Simulation summary

Calculations on 119Sn Mössbauer spectroscopy of barium silver tin arsenide (BaAg2SnAs) (I4mm, #107) with r2SCAN+rVV10 yield an isomer shift against CaSnO3 or SnO2 (Sn) of 1.90 mm/s, a quadrupole splitting (Sn) of -0.97 mm/s, a field gradient Vzz (Sn) of 11.8 ×10²¹ V/m² and a field gradient's asymmetry (Sn) of 0.00.